DFT results

Compound, Symmetry, Functional, D(E_F) with spin-orbit interaction [per eV per atom], SOC-corrected cohesive energy [eV/atom]
WCo2Pt, "I-4m2, No. 119", r2SCAN, 0.55, 5.55